First-principles data

Sr$_{3}$CaS$_{4}$ (Pm$\bar{3}$m, no. 221)
functional: GGA-PBEsol
incompressibility: 55 GPa